| compound | space group | functional | volume of the unit cell (Z = 4) [Å³] |
|---|---|---|---|
| NpGa4 | Imma, orthorhombic | r2SCAN | 378.8 |